## orthorhombic HfFe<sub>4</sub>Si<sub>2</sub> (Pnnm, orthorhombic), (2 0 1) face
r²SCAN results
workfunction: 4.37 eV